First-principles data

AlTc₂Si₂ (I4/mmm) / r2SCAN / average volume per atom: 13.2 Å³ per atom